Calculated properties

PdCuSnSb (P3m1) by WC -> DOS within ~0.2 eV of EF 0.365 states/eV per atom, mean Fermi velocity ⟨vF⟩ 9.114 10⁵ m/s